{"formula": "CaO6V4", "sg": "P21/m", "xc": "r²SCAN+U", "G-modulus [GPa]": 85, "elastic modulus (E) [GPa]": 220}
{"formula": "K2CdTe2", "sg": "Ibam", "xc": "r²SCAN+rVV10", "G-modulus [GPa]": 7, "elastic modulus (E) [GPa]": 19}
{"formula": "C6Cs2FeMnN6", "sg": "Fm-3m", "xc": "r2SCAN", "G-modulus [GPa]": 14, "elastic modulus (E) [GPa]": 39}
{"formula": "C15 HfMo2", "xc": "r2SCAN", "G-modulus [GPa]": 71, "elastic modulus (E) [GPa]": 191}
{"formula": "AlAsPd6Sr2", "sg": "R-3m", "xc": "r2SCAN", "G-modulus [GPa]": 20.3, "elastic modulus (E) [GPa]": 56.5, "negative ratio of transverse to axial strain": 0.39, "volumetric mass density [g/cm^3]": 7.20, "bulk modulus under hydrostatic loading [GPa]": 88.4, "universal anisotropy factor AU": 1.8}
{"formula": "Bi4HfZr", "sg": "I422", "xc": "r²SCAN+rVV10", "G-modulus [GPa]": 39.5, "elastic modulus (E) [GPa]": 102, "negative ratio of transverse to axial strain": 0.30, "volumetric mass density [g/cm^3]": 11.7, "bulk modulus under hydrostatic loading [GPa]": 83.3, "universal anisotropy factor AU": 0.26}
{"formula": "As2La3Se", "sg": "Immm", "xc": "r²SCAN+rVV10", "G-modulus [GPa]": 43.5, "elastic modulus (E) [GPa]": 109, "negative ratio of transverse to axial strain": 0.25, "volumetric mass density [g/cm^3]": 6.17, "bulk modulus under hydrostatic loading [GPa]": 73.7, "universal anisotropy factor AU": 1.2}
{"formula": "L12 Pt3Y", "sg": "Pm-3m", "xc": "r2SCAN", "G-modulus [GPa]": 76, "elastic modulus (E) [GPa]": 200}
{"formula": "AgNbO3", "sg": "Pm-3m", "xc": "r2SCAN", "G-modulus [GPa]": 92.5, "elastic modulus (E) [GPa]": 242, "negative ratio of transverse to axial strain": 0.31, "volumetric mass density [g/cm^3]": 6.65, "bulk modulus under hydrostatic loading [GPa]": 213, "universal anisotropy factor AU": 1.1, "measured": "AgNbO3 (perovskite type): density = 6.782 g/cm³ (X-ray cell volume)"}
{"formula": "B3Cr2", "sg": "Cmcm", "xc": "r2SCAN", "G-modulus [GPa]": 185, "elastic modulus (E) [GPa]": 431}
{"formula": "C22H22Cl2S2", "sg": "P-1", "xc": "r²SCAN+rVV10", "G-modulus [GPa]": 4.8, "elastic modulus (E) [GPa]": 12.7, "negative ratio of transverse to axial strain": 0.34, "volumetric mass density [g/cm^3]": 1.53, "bulk modulus under hydrostatic loading [GPa]": 12.4, "universal anisotropy factor AU": 3.4}
{"formula": "Al2La5Te2", "sg": "Cmce", "xc": "r²SCAN+rVV10", "G-modulus [GPa]": 22.5, "elastic modulus (E) [GPa]": 58.7, "negative ratio of transverse to axial strain": 0.31, "volumetric mass density [g/cm^3]": 5.79, "bulk modulus under hydrostatic loading [GPa]": 50.3, "universal anisotropy factor AU": 0.43}